- ordered Na₁.₅Li₀.₅TcO₃ in C2/m: r2SCAN meta-GGA volume of the conventional unit cell (24 atoms) 256.8 Å³
- KHoTi₂O₆ in Pmn2₁: r2SCAN meta-GGA volume of the conventional unit cell (Z = 2) 227.8 Å³
- ordered Cd₀.₅Zn₀.₅Sc₂O₄ in F-43m: WC volume of the conventional unit cell (56 atoms) 688.7 Å³
- Fe₅SiAs in P4/mmm: MACE-MPA-0 (machine-learned potential) (remark: doubtful: it relaxed to a cell whose proportions differ from the given one's by over 8%) volume of the conventional unit cell (7 atoms) 85.68 Å³